CoIrSi2 (P21) by PBEsol+DMFT -> largest lasting moment of a d shell in the paramagnet 0.085 μB, largest instantaneous moment of a d shell 1.331 μB, mass enhancement of the quasiparticles 1.227
anatase (O2Ti), N atom occupying an O lattice site by r²SCAN (remark: the host may rearrange around N_O(+7); N_O(+7) may not be converged) -> transition level above valence band (+7/+5) 0.59 eV
CeLiSe4U2 (P2/m) by r²SCAN -> site moments (Ce) -1.00 μB
ordered Ba0.375Sr0.625TiO3 (P4/mmm) by r²SCAN -> formation energy -3.43 eV/atom
CuSe4Sn2Sr (Cmcm) by r2SCAN+rVV10 -> volume 25.1 Å³/atom
Fe3Y (R-3m) by r²SCAN -> states at the Fermi level 0.58 per eV per atom
Al6IrO12 (R-3) by HSE06 -> computed least direct gap 1.78 eV
CaLaMg2 (P4/mmm) by r²SCAN -> plasma frequency 2.25 eV, rms Fermi velocity 3.29 ×10⁵ m/s, resistivity times mean free path 34.8 ×10⁻¹⁶ Ω m², lowest plasma frequency 1.84 eV, highest plasma frequency 2.90 eV, resistivity times mean free path along best axis 23.1 ×10⁻¹⁶ Ω m²